Calculated properties

Crystal	Space group	Case	Method	Remark	Result
infinite-layer CaCuO2	-	Rh dopant on a Cu site (Rh_Cu), substitution level 1/8	r²SCAN	doubtful	near-Fermi-level density of states (DOS, window half-width ≈ 0.4 eV) 0.149 states/eV per atom; spin polarization around the Fermi energy -58.63 %; total magnetic moment per cell 2.041 μB
triclinic BaV8O16	No. 2	-	r²SCAN	-	total magnetic moment per atom 0.4 μB per atom
hexagonal ScAl3C3	No. 194	Al monovacancy (V_Al), 4f position, fractional coordinates 1/3, 2/3, 0.63, growth conditions that best promote this defect	r2SCAN with HSE06 band edges	-	ΔHf (EF = E_VBM + Eg/2) 3.48 eV
amorphous Si57Al24Zr10B9 oxynitride with 16% N	-	-	r2SCAN+rVV10	a learned potential made the glass	harmonic specific heat at 100 K 0.234 J/(g K); harmonic specific heat at 150 K 0.378 J/(g K); harmonic specific heat at 200 K 0.501 J/(g K); harmonic specific heat at 250 K 0.604 J/(g K); harmonic specific heat at 300 K 0.690 J/(g K); harmonic specific heat at 400 K 0.817 J/(g K)
amorphous TiO2	-	interstitial O	HSE06	this method missed its lab check; a learned potential made the glass	trap level σ over sites (vertical transition +1 → 0, energies from Ev) 0.39 eV; trap level σ over sites (vertical transition 0 → +1, energies from Ev) 0.26 eV; trap level σ over sites (vertical transition -1 → -2, energies from Ev) 0.52 eV
Fm-3m Ag(100) on C2/m In2Si2O7(010), fit 3	-	-	r2SCAN+rVV10	-	shortest film–substrate distance 2.27 Å; interfacial dipole -0.519 eV
MgHgSe2	P-4m2	F on Se's site, in the growth that favours it most	r2SCAN+rVV10 with HSE06 band edges	-	formation energy at the VBM for charge state +1 0.09 eV; formation energy at the VBM for charge state -1 2.68 eV
orthorhombic CrRuP	No. 62	7.5 GPa	WC	-	computed VBM–CBM gap 0.2 eV
Ba2AgIn	P21/m	-	r²SCAN	-	5p-projected electron count per Ba site in the occupied bands 6.0; band center ε_5p − EF of occupied Ba states -14.49 eV; 4d-projected electron count per Ag site in the occupied bands 9.9; band center ε_4d − EF of occupied Ag states -4.97 eV; 5s-projected electron count per In site in the occupied bands 1.6; band center ε_5s − EF of occupied In states -5.27 eV
monoclinic C16H8I2N2O2	No. 14	-	r2SCAN+rVV10	-	2p-projected electron count per N site in the occupied bands 3.5; occupied N 2p band center relative to the valence band maximum -6.54 eV; 5p-projected electron count per I site in the occupied bands 4.9; occupied I 5p band center relative to the valence band maximum -2.32 eV
Mg2NiGa3	Cmcm	(010) surface, 12.7 Å film	r²SCAN	-	work function Φ 4.0 eV
I-42d CuAlTe2(110) on I-42d CuGaTe2(110), fit 3	-	-	HSE06	this method missed its lab check	VBO (CuAlTe2 − CuGaTe2) -0.25 eV; CBO (CuAlTe2 − CuGaTe2) 0.65 eV